Simulation summary

With DFT-r2SCAN, we obtain for tetragonal V2MoSn [P4/mmm] a bare intraband plasma frequency ħω_p of 3.63 eV, an energy of the lowest plasmon mode of 19.43 eV, an α_s (opaque sample) of 43 %, a luminous transmittance T_lum for a 10 nm thin film of 15 %, a spectral width of the hyperbolic regime of 0.00 eV and an interband ε_2 averaged over 800–2500 nm of 36. With DFT-r2SCAN, we obtain for Ti2MnAl [P4/mmm] a bare intraband plasma frequency ħω_p of 2.44 eV, an energy of the lowest plasmon mode of 16.33 eV, an α_s (opaque sample) of 44 %, a luminous transmittance T_lum for a 10 nm thin film of 12 %, a spectral width of the hyperbolic regime of 0.00 eV and an interband ε_2 averaged over 800–2500 nm of 26. Calculations on La4AgC [C2/c] with DFT-r2SCAN yield a bare intraband plasma frequency ħω_p of 1.97 eV, a lowest unscreened intraband plasma energy over electric-field directions of 1.81 eV, an energy of the lowest plasmon mode of 10.59 eV, a −Re(ε)/Im(ε) at a wavelength of 633 nm of 0.23, an α_s (opaque sample) of 42 % and a luminous transmittance T_lum for a 10 nm thin film of 33 %. Calculations on orthorhombic La4NTeSe2 [Cmcm] with r2SCAN+rVV10 yield a bare intraband plasma frequency ħω_p of 2.19 eV, a lowest unscreened intraband plasma energy over electric-field directions of 1.66 eV, an energy of the lowest plasmon mode of 12.02 eV, an α_s (opaque sample) of 62 %, a luminous transmittance T_lum for a 10 nm thin film of 70 % and a spectral width of the hyperbolic regime of 0.00 eV. Calculations on tetragonal YRhSbO [P4/nmm] with DFT-r2SCAN yield a bare intraband plasma frequency ħω_p of 3.16 eV, a lowest unscreened intraband plasma energy over electric-field directions of 0.65 eV, an energy of the lowest plasmon mode of 14.21 eV, an α_s (opaque sample) of 59 %, a luminous transmittance T_lum for a 10 nm thin film of 33 % and a spectral width of the hyperbolic regime of 0.38 eV. Calculations on orthorhombic CaMg2Ir [Pnma] with DFT-r2SCAN yield a bare intraband plasma frequency ħω_p of 3.33 eV, a lowest unscreened intraband plasma energy over electric-field directions of 3.03 eV, an energy of the lowest plasmon mode of 7.82 eV, a −Re(ε)/Im(ε) at a wavelength of 633 nm of 0.31, an α_s (opaque sample) of 40 % and a luminous transmittance T_lum for a 10 nm thin film of 30 %. Calculations on orthorhombic Y2Cu3Si [Pmm2] with DFT-r2SCAN yield a bare intraband plasma frequency ħω_p of 4.83 eV, a lowest unscreened intraband plasma energy over electric-field directions of 4.06 eV, an energy of the lowest plasmon mode of 13.46 eV, a −Re(ε)/Im(ε) at a wavelength of 633 nm of 0.76, an α_s (opaque sample) of 36 % and a luminous transmittance T_lum for a 10 nm thin film of 40 %. With DFT-r2SCAN, we obtain for monoclinic Mg4Ag3Ga4 [C2/m] a bare intraband plasma frequency ħω_p of 6.50 eV, a lowest unscreened intraband plasma energy over electric-field directions of 4.22 eV, an energy of the lowest plasmon mode of 11.39 eV, a −Re(ε)/Im(ε) at a wavelength of 633 nm of 0.66, an α_s (opaque sample) of 23 % and a luminous transmittance T_lum for a 10 nm thin film of 15 %.